Crystal	Symmetry	Functional	Unit cell volume [Å³]	Number of atoms in the cell
orthorhombic Zn$_6$AuRh$_5$	Immm, No. 71	r²SCAN	325.9	24